Calculated properties

ordered Ba$_{2.5}$Sr$_{0.5}$Pt$_{2}$ [No. 12]
functional: r²SCAN
magnetization M: 0.1 Bohr magnetons per atom

LaErSc2O6 [Pmc21], (100) surface
functional: r²SCAN
surface formation energy: 1.4 J m⁻²

marcasite-type RuN$_{2}$, pressure: 9 GPa
functional: GGA-PBEsol
lowest zone-centre optic mode frequency (negative when imaginary): 201.8 1/cm

YMg$_{9}$Au$_{3}$ [No. 12]
functional: r²SCAN
bulk modulus: 62 GPa

Rb$_{3}$Y$_{2}$InO$_{6}$ [No. 12]
functional: r²SCAN
calculated E$_{g}$: 3.7 eV

PbZrO3 [P21/m]
functional: r²SCAN
average electronic part of the relative permittivity: 5.742
long-wavelength index of refraction (isotropic average): 2.396
experimental value: PbZrO3 (Pbam): electronic permittivity = 4.8, refractive index = 2.2 (at 589 nm, greatest principal value)

Cd$_{2}$B$_{2}$O$_{5}$ [No. 2]
functional: r²SCAN
ε(0): 9

Ba2BiNbO6 [C2/m]
functional: r²SCAN
remark: without LO-TO splitting
highest optical phonon frequency at Γ: 751 1/cm

Sr$_{2}$GeO$_{4}$ [No. 40]
functional: r²SCAN shifted to the HSE06 gap
refractive index in the long-wavelength limit: 1.76
ε$_{inf}$: 3.08
refractive index at 589 nm: 1.78
birefringence in the long-wavelength limit: 0.032
birefringence (λ = 589 nm): 0.032
Abbe value: 47

film of Ag (001) on baddeleyite-type HfO$_{2}$ (111)
functional: r²SCAN+rVV10 with HSE06 band edges
n-SBH: 1.63 eV

BiNbSb$_{2}$Te$_{6}$ [No. 164]
functional: r²SCAN+rVV10
remark: the magnetic order is undecided
maximum local magnetic moment: 1.16 μB
μ_0M_s: 0.06 T
absolute spin polarisation at the Fermi level: 18 %
energy of the lowest non-ferromagnetic order relative to the ferromagnetic state: 0.0 meV per magnetic atom

Co$_{3}$Pt [No. 47]
functional: r²SCAN
ε″ (interband, 0.5 eV): 83
ε″ (interband, 0.75 eV): 66
ε″ (interband, 1 eV): 52
ε″ (interband, 1.25 eV): 38
ε″ (interband, 1.5 eV): 30
ε″ (interband, 2 eV): 23

BiGaCl4 [C2/c]
functional: r²SCAN+rVV10
E$_{hull}$: 170 meV/atom
E$_{coh}$ per atom: 2.83 eV per atom
D$_{calc}$: 3.71 g/cc
heat of formation with spin-orbit effects included: -0.953 eV per atom

PdCrTeO$_{6}$ [No. 102]
functional: r²SCAN
spin polarization P of the electric current: 33 %

a-Si$_{0.72}$Mg$_{0.28}$O$_{1.338}$N$_{0.255}$
functional: r²SCAN
remark: a learned potential made the glass
formation energy E$_{f}$: -2.563 eV per atom

wurtzite GaN [P63mc], O on N's site next to interstitial N
functional: r²SCAN
remark: the host may rearrange around O_N–N_i(+1)
trap level E$_{t}$ − E$_{v}$ (+1/0): 0.89 eV

CaMg$_{2}$Pd$_{2}$Sn$_{2}$ [No. 166]
functional: r²SCAN
Mg quadrupolar coupling constant C$_{Q}$ (absolute value): 4.33 MHz
frequency of the uppermost Mg NQR line: 1.30 MHz
electric field gradient V$_{zz}$ at Pd: 0.43 ×10²¹ V/m²
asymmetry parameter η of the Pd EFG tensor: 0.00
Pd quadrupolar coupling constant C$_{Q}$ (absolute value): 6.92 MHz
frequency of the uppermost Pd NQR line: 2.07 MHz

ZnBeSe2 [P3m1]
functional: r²SCAN
remark: without LO-TO splitting
highest optical phonon frequency at Γ: 504 1/cm

Fr$_{2}$LiCrCl$_{6}$ [No. 164]
functional: r²SCAN+U+rVV10
E$_{hull}$: 0.0 meV/atom
D$_{calc}$: 4.39 g/cc
heat of formation with spin-orbit effects included: -1.966 eV per atom

YFe$_{4}$Si$_{2}$ [No. 58]
functional: r²SCAN+DMFT at 600 K with a fixed double counting, paramagnetic
calculated paramagnetic-phase band gap from dynamical mean-field theory: 0.0 eV
largest equal-time local moment ⟨m_z²⟩^(1/2) from dynamical mean-field theory (DMFT): 2.06 μB
largest PM-state long-lived site magnetic moment along one axis calculated with DMFT: 1.17 μB

LiTlIn$_{2}$I$_{4}$ [No. 10]
functional: r²SCAN+rVV10
formation energy from the elements: -0.7 eV per atom

Lu3B5O12 [Pmna], Zr on Lu's site, site 4e at 0.13 0 0
functional: r²SCAN with HSE06 band edges
full width at half maximum of the emission band at 300 K for hole capture at charge 0: 0.71 eV

Ca$_{2}$RuZnN [No. 123]
functional: r²SCAN
ε″ (interband, 3 eV): 5.5
ε″ (interband, 5 eV): 4.4

a-Si$_{0.69}$Al$_{0.17}$Ca$_{0.14}$O$_{1.183}$N$_{0.394}$
functional: r²SCAN+rVV10
remark: a learned potential made the glass
minimum thermal conductivity κ$_{min}$ at 300 K from the Cahill model: 1.2 W/m·K
high-temperature k$_{min}$ from the Cahill model: 1.5 W/m·K
longitudinal wave velocity: 7.12 km s⁻¹
shear wave velocity: 4.08 km s⁻¹